When a neutral O interstitial defect in CrAu₁₂In₃ (space group P4/mmm) (32-atom supercell) is calculated with DFT (PBEsol), the DOS within ~0.4 eV of EF is 0.365 states/eV per atom, the DOS spin polarization near EF is 1.32 %, the total spin magnetic moment of the cell is 8.221 μ_B and the maximum local spin moment is 3.678 μ_B.

We ran r2SCAN+rVV10 with HSE06 band edges on the InP(100) [F4̄3m]/PbS(100) [Fm3̄m] heterojunction and found that its Ev(InP) - Ev(PbS) is -0.237 eV.

When α-silver(II) sulfate (space group C2/c) is calculated with HSE06 hybrid DFT, the magnitude of the largest Ag magnetic moment within atomic spheres is 0.55 μ_B.

We ran r2SCAN meta-GGA on BaCu₃Ga₂ (space group C2/m) and found that its volume is 20.0 Å³ per atom.